Computed values

1. orthorhombic ZrGe₂ (zirconium digermanide) (space group Cmcm, orthorhombic), (021) surface plane: RPBE RPBE ΔE_ads(*H) 0.02 eV
2. ScCoFeSi2 (space group I-4m2), Mn substituting for Fe, 1 in 5: MACE-MPA-0 (machine-learned potential) substitutional energy 0.32 eV
3. tetragonal Ta₆CrPt (space group I4/mmm, tetragonal): DFT-r2SCAN volume-normalised absorption cross-section of a small spherical particle in water over 400–700 nm 14 μm²/μm³, volume-normalised absorption cross-section of a small spherical particle in water over 700–1350 nm 3.6 μm²/μm³
4. CsMnICl6 (space group C2): DFT-HSE06 calculated electronic band gap 1.39 eV
5. monolayer TeO₂ stacked on monolayer BiTeBr: HSE06 with r2SCAN's spin-orbit shift calculated band gap of BiTeBr 1.41 eV, calculated band gap of TeO₂ 3.67 eV
6. orthorhombic Fr₂NiSe₂ (space group Immm, orthorhombic): r2SCAN+rVV10 energy above the convex hull 45 meV/atom, ρ 6.97 g/cc, heat of formation with spin-orbit effects included -0.903 eV atom⁻¹
7. orthorhombic ZrTaCr (space group Imma, orthorhombic): DFT-r2SCAN (remark: metallic, and in good metals electrons carry most of the heat) B/G 2.81, longitudinal wave velocity 4.30 km/s, shear wave velocity 2.11 km/s, average speed of sound 2.37 km/s, characteristic Debye temperature Θ 268 K, theoretical minimum κL 0.68 W m⁻¹ K⁻¹
8. orthorhombic CuSiO₃ (copper metasilicate) (space group Pmma, orthorhombic), +0.5% biaxial strain in the (001) plane: HSE06+D3(BJ) (remark: not the ground state) lowest zone-centre optic mode frequency (negative when imaginary) 47.40 1/cm